Computed values

| crystal | space group | system | method | remark | magnetic moment per atom [Bohr magnetons per atom] |
|---|---|---|---|---|---|
| V-Zn compound VZn3 | No. 166 | - | r2SCAN | - | 0.00 |
| gallium vanadium oxide (GaV3O8) | No. 8 | - | PBE0 | - | 0.00 |
| gallium bismuth arsenide (Ga2BiAs) | No. 122 | - | r2SCAN+rVV10 | - | 0.00 |
| silver vanadium fluoride (AgVF5) | No. 15 | - | r2SCAN+U | - | 0.00 |
| iron cobalt aluminum oxide (FeCoAl4O8) | No. 216 | on the lattice of CdCoAl4O8 | HSE06 | - | 0.50 |
| Fe-Ga-Al compound FeGa2Al | No. 102 | - | r2SCAN | - | 0.00 |
| SrPb2Ge2O7 | No. 167 | - | r2SCAN | - | 0.00 |
| V2FeRuSb2 | Pm | - | r2SCAN | - | 0.00 |
| Ge5Te3 | No. 166 | - | r2SCAN+rVV10 | - | 0.00 |
| Sc2VAuN | P4/mmm | - | r2SCAN | - | 0.00 |
| CrRh6Ru | P4/mmm | - | WC | - | 0.21 |
| CdCl2-type nickel chloride | - | - | r2SCAN+U+rVV10 | in its own antiferromagnetic order | 0.00 |